First-principles data

With DFT (r2SCAN), we obtain for Ba5CmO6 (space group C2/m) a net moment of 0.00 μB per formula unit.
With DFT (r2SCAN), we obtain for Ag3CmS3 (space group R-3) a net moment of 0.00 μB per formula unit.
With r²SCAN+rVV10, we obtain for Bi3CmS6 (space group P2_1/m) a net moment of 0.00 μB per formula unit.
With DFT (r2SCAN), we obtain for CmPt2Sn (space group P6_3/mmc) a net moment of 0.00 μB per formula unit.
With DFT (r2SCAN), we obtain for KCm2NbO6 (space group C2/m) a net moment of 0.00 μB per formula unit.